Formula & Space group & Functional & Layer thickness between outermost nuclei [Å] & Layer spacing in the crystal [Å] & Shortest contact between layers [Å] \\
\hline
triclinic BaOs$_2$F$_{12}$ & P$\bar{1}$ & r2SCAN+rVV10 & 7.79 & 8.66 & 2.76 \\